Calculated properties

r2SCAN+U predicts that CuTlO in Pnma, orthorhombic has a unit cell volume of 239.6 Å³, a number of atoms in the cell of 12 and a volume per atom of 19.97 Å³. MACE-MPA-0 (machine-learned potential) gives ScGe2GaSeS4 in Cm, monoclinic a volume of the conventional unit cell (Z = 2) of 402.5 Å³ and a volume per atom of 22.36 Å³. r²SCAN gives inverse spinel Fe2MgO4 in Imma, orthorhombic a volume of the conventional unit cell (28 atoms) of 291.5 Å³. r2SCAN+rVV10 gives ScSeI in Pmmn, orthorhombic a conventional cell volume of 184.7 Å³ and a number of formula units Z of 2. PBEsol gives NiFe5Mn in I4mm, tetragonal (remark: doubtful) a volume of the conventional unit cell (Z = 2) of 149.9 Å³. PBEsol predicts that HfRuNiSi2 in I-4m2 has a unit cell volume (10 atoms) of 141.1 Å³ and a volume per atom of 14.11 Å³. PBEsol gives Al2Ga5InN4P4 in P1, triclinic (remark: doubtful: it relaxed to a cell whose proportions differ from the given one's by over 8%) a unit-cell volume (16 atoms) of 251.2 Å³. PET-MAD-S 1.6 (machine-learned potential) gives NbSi7C3Ge5 in R3m, rhombohedral a volume of the conventional unit cell (hexagonal axes) of 829.5 Å³, a number of formula units Z of 3 and a volume per atom of 17.28 Å³. PBE+D3(BJ) gives As4O4SeTe in C2/m, monoclinic a unit cell volume (Z = 2) of 327.9 Å³. r2SCAN+U predicts that Tc6Ti2Mn3Cu3Ca2O24 in R-3, rhombohedral has a conventional cell volume (hexagonal axes, Z = 3) of 1285 Å³. LDA gives UO2F2 in R-3m, rhombohedral a unit cell volume (hexagonal axes) of 218.2 Å³ and a number of formula units Z of 3. PBEsol gives AgCaO2 in C2/m, monoclinic a volume of the conventional unit cell (Z = 4) of 210.2 Å³.